According to HSE06 hybrid DFT, holes trapped by the film itself in amorphous HfSiO4 (remark: this method failed its lab check; a learned potential made the glass) has a standard deviation over sites of the transition level above valence band (+2/+1) of 0.42 eV, a standard deviation over sites of the transition level above valence band (+1/0) of 0.19 eV and a standard deviation over sites of the transition level above valence band (+2/0) of 0.28 eV. According to HSE06 hybrid DFT, As on Si's site in amorphous Si3N4 (remark: this method failed its lab check in oxides; a learned potential made the glass) has a standard deviation over sites of the transition level above valence band (+1/0) of 0.48 eV, a standard deviation over sites of the transition level above valence band (0/-1) of 0.53 eV and a standard deviation over sites of the transition level above valence band (+1/-1) of 0.41 eV. At the HSE06 hybrid DFT level, a native nitrogen interstitial (N(i)) in Si-N-O glass (40 at.% N and 20 at.% O, balance Si) (remark: this method failed its lab check in oxides; a learned potential made the glass) shows a standard deviation over sites of the transition level above valence band (+1/0) of 0.16 eV, a standard deviation over sites of the transition level above valence band (0/-1) of 0.50 eV, a standard deviation over sites of the transition level above valence band (-1/-2) of 1.02 eV and a standard deviation over sites of the transition level above valence band (+1/-1) of 0.28 eV. At the HSE06 hybrid DFT level, a phosphorus-for-silicon substitution (PSi) in O-Al-Si glass (25 at.% Al and 12.5 at.% Si, balance O) (remark: this method failed its lab check; a learned potential made the glass; HSE06 spreads holes too much in silica) shows a standard deviation over sites of the transition level above valence band (+1/0) of 0.51 eV, a standard deviation over sites of the transition level above valence band (0/-1) of 0.56 eV and a standard deviation over sites of the transition level above valence band (+1/-1) of 0.35 eV.